First-principles data

Crystal, Space group, Theory, Formation energy [eV/atom]
tetragonal Y3RhZn2, P4/mmm, DFT-PBEsol, -0.5